First-principles data

MgTa₂N₄ [No. 63]; DFT-r2SCAN; dimensionless Fröhlich coupling strength for electrons: 1.26; Eb (electron polaron): 90 meV; polaron-renormalized electron effective mass: 1.0 mₑ; hole polaron coupling constant (Froehlich alpha): 0.891; hole-polaron binding energy Eb: 64 meV; hole-polaron mass m_pol: 0.54 mₑ
Hg3HfTe2Br6 [P-3m1]; r2SCAN+rVV10; magnetic moment per atom: 0.0 μB per atom
ordered Mg₀.₅Cd₀.₅GeP₂ [No. 82], gallium-on-germanium substitution; derived from HSE06, and from the study of a defect (r2SCAN, against HSE06's band edges); energy separation between the dopant's acceptor level and the closer band edge: 0.14 eV
Fd-3m LaNi2(100) on Fm-3m Ar(100); r2SCAN+rVV10 (remark: this method failed a lab check: work of separation); ideal work of separation: 0.136 J/m²
Sn6SbSe3S2 [C2/m]; r2SCAN+rVV10; Vzz at the Sb nucleus: 8.84 ×10²¹ V/m²; Sb-site field-gradient asymmetry parameter: 0.61; Sb quadrupolar coupling constant CQ (absolute value): 116 MHz; frequency of the uppermost Sb NQR line: 32.7 MHz; Vzz at the S nucleus: 1.16 ×10²¹ V/m²; S-site field-gradient asymmetry parameter: 0.56
CuZnGaSe₃ [No. 8]; HISS+SOC; calculated bandgap energy: 1.6 eV
BaErCuSe3 [Cmcm], at 300 K; r2SCAN+rVV10; lattice thermal conductivity κL of an individual 100 nm crystallite along the a axis: 2.6 W/(m·K); b-axis lattice thermal conductivity of a single 100 nm grain: 1.0 W/(m·K); intragranular κ_lat along the c axis (grain size 100 nm): 1.4 W/(m·K)
BaSn₃Te₄ [No. 65]; HSE06+SOC; undoped Seebeck coefficient α at room temperature (scattering rate ∝ DOS): 80 μV K⁻¹; undoped Seebeck coefficient α at 600 K (scattering rate ∝ DOS): -1 μV K⁻¹; undoped Seebeck coefficient α at 900 K (scattering rate ∝ DOS): -72 μV K⁻¹